r²SCAN + SOC gives negative charge carriers (e⁻) in trisodium borate in P21/c a Seebeck coefficient S at T = 300 K and doping concentration 1e+18 cm⁻³ of -408 μV K⁻¹, a Seebeck coefficient S at T = 300 K and doping concentration 1e+19 cm⁻³ of -217 μV K⁻¹ and a Seebeck coefficient S at T = 300 K and doping concentration 1e+20 cm⁻³ of -70 μV K⁻¹.
r²SCAN+rVV10 gives the rubidium thallium cerium iodide RbTl2CeI8 in P-1 an electric field gradient Vzz at Rb of 1.90 ×10²¹ V/m², an electric field gradient asymmetry η at the rubidium nucleus of 0.56, a magnitude of CQ(Rb) of 6.13 MHz, a highest ν_NQR(Rb) of 3.22 MHz, an electric field gradient Vzz at Tl of -5.57 ×10²¹ V/m² and an electric field gradient asymmetry η at the thallium nucleus of 0.70.
HSE06 gives MgZr3N in Pmmm (-3.6% biaxial strain in the (100) plane) a lowest optical-branch frequency at the BZ center (negative for an imaginary mode) of 159.4 cm^-1.
r2SCAN predicts that RhAuZn6 in Fmmm has a real part of the dielectric constant at a wavelength of 633 nm of -11 and an imaginary permittivity ε″ at 633 nm of 19.